DFT results

compound; symmetry; case; method; remark; result; measured
TbRuGa3; Pm-3m, #221; -; r2SCAN; -; "elastic modulus c11 185 GPa; elastic modulus c12 90.5 GPa; elastic modulus c44 83.4 GPa"; -
AcHf2N3; Immm, #71; -; r2SCAN; -; mean atomic volume 14.8 Å^3/atom; -
hexagonal GST-147; -; -; HISS; -; calculated band gap 0.61 eV; GeSb4Te7 (amorphous): optical gap 0.5 eV (film, optical transmission)
Cu2SiTe3; Cc; (010) surface, 6.2 Å film; HSE06; -; calculated band gap 0.00 eV; -
Y2HfO5; Cmcm, #63; holes; r2SCAN+SOC; -; peak relaxation-time-normalized power factor at 300 K 13 ×10¹⁰ W/(m K² s); -
Dy(SeO3)Cl; Pnma, #62; -; r2SCAN; -; "rms displacement u_rms of Cl along [100] at T = 298 K 0.128 angstrom; b-axis RMS displacement of Cl at 298 K 0.189 angstrom; u_rms,∥c(Cl, 298 K) 0.120 angstrom; rms displacement u_rms of O along [100] at T = 298 K 0.137 angstrom; b-axis RMS displacement of O at 298 K 0.111 angstrom; u_rms,∥c(O, 298 K) 0.125 angstrom"; -
film of VP(10-10) (P6_3/mmc) on CdS(11-20) (P6_3mc); -; -; r2SCAN+rVV10; -; "d_min (film–substrate) 2.13 angstrom; interfacial dipole -0.0936 eV"; -
ScAl6GaP8; P3m1, #156; -; mTASK; -; electron effective mass m* 2.04 m0; -
RuNi2Cu; P-6m2, #187; -; LDA; -; "mean density of states in a window of roughly ±0.2 eV centred on EF 1.097 states/eV per atom; average Fermi velocity 3.156 10⁵ m/s"; -
LaPbSbO6; P312, #149; (11-20) plane strained biaxially by +2%, remaining dimensions unchanged; r2SCAN; -; "strain energy Es 9.826 meV/atom; average in-plane normal stress (+ tensile, − compressive) 5.040 GPa"; -
quartz-type aluminium arsenate; -; aluminum-on-arsenic antisite defect, at the chemical potential limit most favorable to the defect; r2SCAN with HSE06 band edges; further charges may be stable; "energy of formation for net charge -1 with the electron chemical potential at the VBM 6.60 eV; energy of formation for net charge -2 with the electron chemical potential at the VBM 11.07 eV"; -
La2MgFe2; Cmmm, #65; -; r2SCAN; -; "shortest Fe–Fe bond length 2.50 angstrom; La–Fe nearest-neighbor distance 3.03 angstrom; Mg–Fe nearest-neighbor distance 3.09 angstrom"; -
Ag5SiO4(110) surface; Pnnm, #58; 2 O (out of Ag2O2) termination above 2 Ag (out of Ag2O2) and Si, from the bulk band edges; r2SCAN; -; CBM depth below vacuum 5.27 eV; -
MgBeSn2As4; I-4, #82; arsenic vacancy; r2SCAN+rVV10 with HSE06 band edges; -; full width at half maximum of the emission band at 300 K for electron capture at charge 0 0.27 eV; -
interface between Ti(0001) and TaN(10−10) (tungsten carbide type); -; -; r2SCAN+rVV10; -; equilibrium interfacial distance d0 1.63 angstrom; -
LiLuIn2F6; Fm-3m, #225; -; r2SCAN; -; electron effective mass m* 0.45 m0; -